DFT results

Ti3SeTe5 (space group P3m1, no. 156) by mBEEF -> DOS near E_F (about ±0.2 eV) 0.418 states/eV per atom
Hf3TaC2N2(01-15) surface (space group R-3m, no. 166) by r²SCAN -> work function Φ 3.0 eV